DFT results

triclinic bismuth iron niobium oxide Bi$_{6}$FeNb$_{3}$O$_{18}$ [P1] / r2SCAN+U / effective hole mass parallel to a: 2.7 m0 / hole effective mass along b: 5.7 m0
CuTiF6 [P-1] / r2SCAN meta-GGA / m*$_{h}$ (22° off [1$\bar{1}$0]): 7.9 m0 / hole eff. mass (8° from a): 16 m0
orthorhombic Al2 Bi1 O8 Sb1 [Cmmm, orthorhombic] / r2SCAN meta-GGA / effective hole mass parallel to a: 1.1 m0 / hole effective mass along b: 1.6 m0 / m*$_{h}$,∥c: 1.9 m0
orthorhombic B2 F1 Li6 O6 Rb1 [Pnma] / r2SCAN meta-GGA / effective hole mass parallel to a: 1.6 m0 / m*$_{h}$,∥c: 3.9 m0
tetragonal Y$_{2}$Be$_{2}$GeO$_{7}$ [P$\bar{4}$2$_{1}$m] / r2SCAN meta-GGA / effective mass of holes in the a–b plane: 4.5 m0 / m*$_{h}$,∥c: 9.4 m0
Ca3V2O8 [R-3m] / r2SCAN meta-GGA / effective mass of holes in the a–b plane: 1.7 m0 / m*$_{h}$,∥c: 20 m0
trigonal SrIrIO$_{6}$ [P312] / r2SCAN meta-GGA / effective mass of holes in the a–b plane: 4.9 m0 / m*$_{h}$,∥c: 10 m0
orthorhombic mercury phosphide HgP$_{2}$ [Pna2$_{1}$] / r2SCAN meta-GGA / m*$_{h}$,∥c: 0.44 m0 / effective hole mass parallel to a: 0.51 m0 / hole effective mass along b: 0.52 m0
triclinic C$_{16}$H$_{26}$B$_{2}$N$_{2}$O$_{8}$ [P1] / r2SCAN+rVV10 / m$_{h}$* along [10$\bar{1}$]: 7.3 m0 / hole effective mass m$_{h}$* at 3° from [010]: 20 m0
monoclinic potassium thallium protactinium telluride K$_{2}$TlPaTe$_{4}$ [P2/m] / r2SCAN+rVV10 / hole eff. mass (7° from ab-plane normal): 0.41 m0 / hole effective mass along b: 0.82 m0 / hole eff. mass (7° from a): 2.9 m0
tetragonal zirconium tantalum oxide ZrTaO$_{4}$ [I4$_{1}$md] / r2SCAN meta-GGA / effective mass of holes in the a–b plane: 2.4 m0 / m*$_{h}$,∥c: 1.6 m0
trigonal cesium gold sulfide Cs$_{4}$Au$_{6}$S$_{5}$ [P31m] / r2SCAN+rVV10 / effective mass of holes in the a–b plane: 5.9 m0 / m*$_{h}$,∥c: 5.5 m0
trigonal scandium indium molybdenum oxide ScInMo$_{2}$O$_{8}$ [P$\bar{3}$m1] / r2SCAN+U / effective mass of holes in the a–b plane: 13 m0 / m*$_{h}$,∥c: 1.2 m0
tetragonal Li$_{2}$ZnSiTe$_{4}$ [I$\bar{4}$] / r2SCAN+rVV10 / effective mass of holes in the a–b plane: 0.70 m0 / m*$_{h}$,∥c: 0.49 m0
titanite-type CaAlSiO$_{4}$F / r2SCAN meta-GGA / hole eff. mass (12° from bc-plane normal): 2.1 m0 / hole effective mass along b: 5.6 m0 / hole effective mass at 12 degrees from the crystallographic c direction: 7.6 m0
orthorhombic radium europium nickel oxide RaEu$_{2}$NiO$_{5}$ [Immm] / r2SCAN+U / effective hole mass parallel to a: 0.91 m0 / hole effective mass along b: 3.2 m0 / m*$_{h}$,∥c: 3.3 m0
monoclinic manganese platinum selenide Mn$_{2}$PtSe$_{6}$ [C2/m] / r2SCAN+rVV10 / hole effective mass at 26 degrees from the crystallographic c direction: 0.42 m0 / hole effective mass along b: 1.7 m0 / m*$_{h}$ (13° off [101]): 2.0 m0
gallium nitride GaN / r2SCAN meta-GGA / effective mass of holes in the a–b plane: 1.4 m0 / m*$_{h}$,∥c: 1.7 m0 [experiment: hole mass 0.51 m_e (wurtzite, in the basal plane, light hole), hole mass 0.3 m_e (wurtzite, along c, crystal-field split-off hole)]
ZnNiGeO4 [Cmcm] / r2SCAN+U / effective hole mass parallel to a: 1.4 m0 / hole effective mass along b: 3.3 m0 / m*$_{h}$,∥c: 3.7 m0
apatite-type Ba$_{5}$Mn$_{3}$O$_{12}$F / r2SCAN+U / effective mass of holes in the a–b plane: 19 m0 / m*$_{h}$,∥c: 4.7 m0
orthorhombic francium rubidium antimonide FrRbSb$_{3}$ [Fmmm] / r2SCAN+rVV10 / effective hole mass parallel to a: 0.24 m0 / hole effective mass along b: 0.35 m0 / m*$_{h}$,∥c: 0.89 m0
orthorhombic C$_{6}$H$_{4}$F$_{2}$O [P2$_{1}$2$_{1}$2$_{1}$] / r2SCAN+rVV10 / effective hole mass parallel to a: 3.6 m0 / hole effective mass along b: 6.3 m0 / m*$_{h}$,∥c: 35 m0
tetragonal Cl4 I2 Rb2 Ti1 [I4/mmm, tetragonal] / r2SCAN+rVV10 / effective mass of holes in the a–b plane: 2.4 m0 / m*$_{h}$,∥c: 0.89 m0
trigonal cesium rubidium sodium arsenide CsRbNaAs [P$\bar{3}$m1] / r2SCAN+rVV10 / effective mass of holes in the a–b plane: 3.9 m0 / m*$_{h}$,∥c: 4.0 m0
orthorhombic CsZnTiOF$_{5}$ [Imma] / r2SCAN meta-GGA / effective hole mass parallel to a: 0.62 m0 / hole effective mass along b: 4.1 m0 / m*$_{h}$,∥c: 14 m0
rhombohedral scandium gallium chromium oxide ScGaCr$_{2}$O$_{6}$ [R3] / r2SCAN+U / effective mass of holes in the a–b plane: 6.2 m0 / m*$_{h}$,∥c: 2.9 m0
RbYMnTe3 [Cmcm] / r2SCAN+rVV10 / effective hole mass parallel to a: 0.54 m0 / hole effective mass along b: 1.4 m0 / m*$_{h}$,∥c: 3.0 m0
monoclinic Cu$_{2}$Al$_{2}$TeSe$_{3}$ [C2] / r2SCAN meta-GGA / hole eff. mass (29° from ab-plane normal): 0.46 m0 / hole effective mass along b: 0.94 m0 / hole eff. mass (29° from a): 1.6 m0
Mn2Am3Sb3O14 [R-3m] / r2SCAN+U / effective mass of holes in the a–b plane: 2.9 m0 / m*$_{h}$,∥c: 45 m0
trigonal francium lead fluoride Fr$_{2}$PbF$_{6}$ [P$\bar{3}$m1] / r2SCAN meta-GGA / effective mass of holes in the a–b plane: 19 m0 / m*$_{h}$,∥c: 8.8 m0
Cs3Tb2YTe6 [C2/m] / r2SCAN+rVV10 / hole effective mass along b: 0.38 m0 / effective hole mass parallel to a: 0.38 m0 / effective mass of holes along c*: 2.7 m0
Cs4(HSeO4)(HSO4)3 [P1] / r2SCAN meta-GGA / hole eff. mass (3° from a): 26 m0 / hole eff. mass (2° from ab-plane normal): 44 m0